Simulation summary

Pt₅RhY₆ (Immm)
functional: DFT (r2SCAN)
resistivity times mean free path along worst axis: 12.6 ×10⁻¹⁶ Ω m²